Computed values

AtGdS (Pmmn) was studied in r²SCAN+rVV10, where its total magnetic moment per formula unit equals 0.00 μB.